| Compound | Space group | Method | Result |
|---|---|---|---|
| BaY₂O₄ | Cmcm, no. 63 | r2SCAN meta-GGA | vibrational contribution to the free energy at 50 K 51 meV/atom; vibrational contribution to the free energy at 100 K 49 meV/atom; vibrational contribution to the free energy at 200 K 37 meV/atom; vibrational contribution to the free energy at 298 K 16 meV/atom; vibrational contribution to the free energy at 600 K -86 meV/atom; vibrational contribution to the free energy at 1000 K -278 meV/atom |
| Co₂Al₃ | P3̄m1, no. 164 | GGA-PBEsol | atomic volume 13.4 Å³/atom |